compound, symmetry, system, theory, result, experiment
As, R-3m, -, r²SCAN, rigidity modulus 14 GPa; Young modulus 33 GPa, "As (α-As, R-3m): Young's modulus = 22 GPa"
Cu2KNbS4, Ama2, -, r²SCAN, electron density-of-states effective mass 4.9 m_0; conduction band effective density of states Nc at 300 K 2.7e+20 cm^-3; gap to the next-higher conduction band 0.00 eV; effective mass (holes) 1.7 m_0; mdh* 2.6 m_0; NV (300 K) 1e+20 cm^-3, -
AgCd2Sc, Fm-3m, under biaxial strain of +1.6% in the (111) plane, HSE06, mean density of states in a window of roughly ±0.2 eV centred on EF 0.416 states/eV per atom; mean Fermi velocity ⟨vF⟩ 6.502 10⁵ m/s; E_strained − E_unstrained 5.137 meV atom⁻¹; mean in-plane stress σ∥ (positive = tensile) 2.525 GPa, -
(10-1)-oriented F2OS surface, P2_1/c, -, r2SCAN+rVV10, surface energy per unit area 0.12 J/m^2, -
In3Sn2Bi2, Immm, -, r2SCAN+rVV10, Im ε_inter at ħω = 0.5 eV 106; Im ε_inter at ħω = 0.75 eV 83; Im ε_inter at ħω = 1 eV 60; Im ε_inter at ħω = 1.25 eV 47; Im ε_inter at ħω = 1.5 eV 37; Im ε_inter at ħω = 2 eV 24, -
Sc6Ge5, Ibam, -, r²SCAN, Sc–Ge nearest-neighbor distance 2.62 Å, -
Pt5SiZn2, Pbam, -, r²SCAN, rigidity modulus 70.7 GPa; Young modulus 191 GPa; negative ratio of transverse to axial strain 0.35; crystal density 16.4 g/cm^3; bulk modulus 217 GPa; universal anisotropy 0.37, -
FeNbRuSc, P4mm, -, r²SCAN, bulk modulus K 162 GPa, -